At the PBEsol level, CsAgH₂ [R-3m, #166] shows a volume of the unit cell (hexagonal axes, 12 atoms) of 197.0 Å³ and a volume per atom of 16.42 Å³.
At the r2SCAN level, K2NiF6 [Fm-3m] shows a volume of the unit cell of 515.4 Å³ and a number of atoms in the cell of 36.
According to r2SCAN+U+rVV10, CsYCoBr₆ [C2, #5] has a volume of the unit cell of 676.6 Å³, a number of atoms in the cell of 18 and a volume per atom of 37.59 Å³.
According to r2SCAN+U, NaMgMoF₆ [P-31c, #163] has a volume of the unit cell of 236.5 Å³, a number of formula units Z of 2 and a volume per atom of 13.14 Å³.